CrAt2 (C2/m, monoclinic) was studied in r²SCAN+rVV10, where its mean electron effective mass equals 0.94 m_e.